1. K3Sr2RuO6 in C2/m: r2SCAN magnetic moment 0.00 μB/atom
2. orthorhombic RbPO$_{3}$ in Pnma: r2SCAN closest P–O contact distance 1.49 angstrom, closest Rb–O contact distance 2.87 angstrom
3. glassy indium tin gallium aluminum oxide (Sn/(In+Sn+Ga+Al) = 0.25, Ga/(In+Sn+Ga+Al) = 0.18, Al/(In+Sn+Ga+Al) = 0.09): r2SCAN+rVV10 (remark: a learned potential made the glass; this method failed its lab check; its conductivities tend to be low) thermal conductivity at 100 K from Allen-Feldman theory 0.430 W m⁻¹ K⁻¹, thermal conductivity at 150 K from Allen-Feldman theory 0.569 W m⁻¹ K⁻¹, thermal conductivity at 200 K from Allen-Feldman theory 0.667 W m⁻¹ K⁻¹, thermal conductivity at 250 K from Allen-Feldman theory 0.735 W m⁻¹ K⁻¹, thermal conductivity at 400 K from Allen-Feldman theory 0.842 W m⁻¹ K⁻¹, thermal conductivity at 500 K from Allen-Feldman theory 0.874 W m⁻¹ K⁻¹
4. triclinic C$_{14}$H$_{13}$BrN$_{2}$O$_{2}$S in P$\bar{1}$: r2SCAN+rVV10 number of 2p electrons per carbon atom in filled states 2.9, barycentre of the filled part of the C 2p band referenced to the valence band edge E$_{v}$ -4.87 eV, number of 1s electrons per hydrogen atom in filled states 0.7, barycentre of the filled part of the H 1s band referenced to the valence band edge E$_{v}$ -5.93 eV, number of 2p electrons per oxygen atom in filled states 4.8, barycentre of the filled part of the O 2p band referenced to the valence band edge E$_{v}$ -3.94 eV